DFT results

Compound	Space group	System	Method	Result	experiment
HoIS	Pmmn, #59	-	vdW-DF-cx	crystal density 5.43 g/cm^3; energy above the lowest-energy combination of other phases 15 meV/atom	-
N5Nb2Ta2Y	R-3m, #166	-	DFT (PBE)	crystal density 10.33 g/cm^3; energy above the lowest-energy combination of other phases 51 meV/atom; energy of cohesion 7.30 eV per atom; N(EF) 0.09 per eV per atom	-
chromatite (calcium chromate)	-	-	r2SCAN, under hydrostatic pressure	bulk modulus B under hydrostatic conditions 78 GPa	-
vanadium antimonate (VSbO4)	I41md, #109	-	r2SCAN+rVV10	enthalpy of formation -2.14 eV per atom	-
wurtzite Si0.5Ge0.5	P63mc, #186	-	Tersoff (force field)	cell volume per atom 21.3 Å³/atom	-
MgZnSSe	P3m1	at 1.5 GPa	DFT (PBEsol)	lowest q = 0 optical phonon frequency ν_opt (minus sign if imaginary) 52.12 cm^-1; average lattice thermal conductivity at 300 K 10.40 W/mK; κph(300 K) perpendicular to the c axis 10.90 W/mK; c-axis component of the lattice thermal conductivity tensor at 300 K 9.400 W/mK; isotropic average of the lattice thermal conductivity tensor at 300 K in the absence of isotopic disorder 10.99 W/mK	-
GaAlO3	R3m	sheet, 2 layers	SevenNet-0+D3(BJ) (machine-learned potential)	energy of cleavage 1.05 J m⁻²	-
AlCsGeS4	I222, #23	-	DFT (PBEsol)	enthalpy of formation -0.95 eV per atom	-
K6O4	C2/m, #12	-	DFT (r2SCAN)	enthalpy of formation -1.15 eV per atom	-
D022 vanadium trialuminide	-	-	DFT (PBEsol)	density of states within about 0.2 eV of the Fermi energy 0.206 states/eV per atom; average Fermi velocity 2.160 10⁵ m/s	-
AgCd2CCl	Pmm2	Pmm2 order	DFT (r2SCAN)	cell volume per atom 18.4 Å³/atom	-
Cu2Si3P5	Imm2	-	DFT (r2SCAN)	calculated energy band gap 0.00 eV	-
O5Te2Ti2Tm2	I4/mmm, #139	-	r2SCAN+rVV10	cell volume per atom 17.5 Å³/atom	-
zirconium monoboride (ZrB)	Cmcm, #63	-	DFT (r2SCAN)	crystal density 6.25 g/cm^3; energy above the lowest-energy combination of other phases 67 meV/atom; energy of cohesion 6.65 eV per atom; N(EF) 0.57 per eV per atom	ZrB (NaCl type, Fm-3m): density 6.7 g/cm³ (X-ray)
magnesium metasilicate (MgSiO3)	Pna21, #33	-	r2SCAN0	calculated energy band gap 8.11 eV	MgSiO3 (enstatite, Pbca): band gap 8.8 eV (300 K, normal-incidence specular reflectance)
Co15Ga2Y2	R-3m, #166	-	DFT (r2SCAN)	largest atom-resolved magnetic moment 1.84 Bohr magnetons; magnetic polarization J 1.14 T; modulus of the electron spin polarization P(EF) 51 %	-